DFT results

GaAl3O6 (P-1) was studied in r2SCAN, where its electronic part of the relative permittivity (ε_el) equals 3.15, its ε_ion equals 5.75, its refractive index n equals 1.78, its Δn equals 0.020, its sub-gap reflectivity R equals 0.078 and its electronic polarisability equals 9.57 Å³ per formula unit.